First-principles data

[r2SCAN+rVV10] Ce2 Rb1 S6 [Immm, orthorhombic]: band centre from the Fermi level (filled shells, S 3p) = -3.22 eV
[r2SCAN+rVV10] K1 Pa1 S2 [R3̄m, rhombohedral]: band centre from the Fermi level (filled shells, S 3p) = -4.22 eV
[r2SCAN] Ag5AsS5 [C2/m]: band centre from the Fermi level (filled shells, S 3p) = -3.55 eV
[r2SCAN+rVV10] CuPt-ordered In₂SbAs: band centre from the Fermi level (filled shells, Sb 5p) = -2.56 eV, electrons per atom (filled shells, As 4s) = 1.5, band centre from the Fermi level (filled shells, As 4s) = -11.02 eV, electrons per atom (filled shells, As 4p) = 3.7, band centre from the Fermi level (filled shells, As 4p) = -2.95 eV